formula & symmetry & system & theory & remark & result & experiment \\
\hline
P63/m Ba4Ta2O9(0001) on Pn-3m Cu2O(111) & - & - & r2SCAN+rVV10 & - & ideal work of separation (W$_{sep}$) 1.47 J/m^2; minimum interfacial distance 1.89 angstrom; interface dipole barrier -3.23 eV & - \\
Li3Ca2NpS6 & C2/m & - & r2SCAN & - & shortest Li–S distance 2.57 angstrom; shortest Np–S distance 2.63 angstrom; shortest Ca–S distance 2.80 angstrom & - \\
KSrPmBr$_6$ & P$\bar{3}$1c & - & r2SCAN+rVV10 & 4f levels left out & calculated band gap E$_g$ 4.7 eV & - \\
LaCo$_4$Ga$_8$ & I4/mmm & - & r2SCAN & - & Co magnetic moment 1.47 Bohr magnetons & - \\
NbNi$_2$Zn$_2$ & Cmmm & - & r2SCAN & - & calculated band gap E$_g$ 0.0 eV & - \\
cubic gallium nitride (100) covered by layered antiperovskite Na$_4$OI$_2$ (001) & - & - & r2SCAN+rVV10 with HSE06 band edges & - & ΔE$_v$ (Na$_4$OI$_2$ relative to GaN) 1.07 eV; ΔE$_c$ (Na$_4$OI$_2$ relative to GaN) 1.79 eV & - \\
Lu2In & P63/mmc & - & r2SCAN & - & orbital-resolved DOS at E$_F$ for Lu 5d (eV⁻¹ per Lu atom) 1.18; orbital-resolved DOS at E$_F$ for Lu 4f (eV⁻¹ per Lu atom) 0.002; orbital-resolved DOS at E$_F$ for In 5s (eV⁻¹ per In atom) 0.011; orbital-resolved DOS at E$_F$ for In 5p (eV⁻¹ per In atom) 0.23 & - \\
K$_5$AuCl$_4$ & C2/m & (110) face, 12.6 Å thick film & HSE12s+SOC & doubtful: it includes the strain energy of another functional's geometry & surface energy per unit area 0.3 J/m^2 & - \\
Cs$_2$U$_3$WO$_{12}$ & C2/m & - & r2SCAN+U & - & formation energy relative to the convex hull 4 meV per atom; mass density 6.74 g/cm³ & - \\
Ca$_3$HfZr$_2$N$_6$ & C2/m & Pr substitutional on Ca, Wyckoff site 2a, x = 0, y = 0, z = 0 & HSE06 & 4f levels left out & (+/0) charge transition level above the VBM 1.41 eV; donor ionization energy (+/0) 0.00 eV & - \\
Sn2AsS & R-3m & - & r2SCAN & - & density of states within about 0.2 eV of the Fermi energy 0.474 states/eV per atom & - \\
orthorhombic GeS & Pnma & start: r²SCAN & GW (G0W0@r2SCAN) & - & calculated band gap E$_g$ 1.8 eV & band gap 1.8 eV (300 K) \\